First-principles data

With MS1, we obtain for orthorhombic Ta2Co3NiSi4 in C222, orthorhombic (remark: another spin order may be lower) a total magnetic moment of 0.72 μB per formula unit.
With DFT-r2SCAN, we obtain for Cs2Mg2W3O12 in P213 a total spin moment per formula unit of 0.00 μB.
With r2SCANh, we obtain for trigonal TlIn4Al6IrO18 in P-31m, trigonal a magnetic moment per formula unit of 0.00 μB.
With DFT-r2SCAN, we obtain for calcium-ferrite-type CaGa2O4 in Pnma a net magnetic moment of 0.00 μB per formula unit.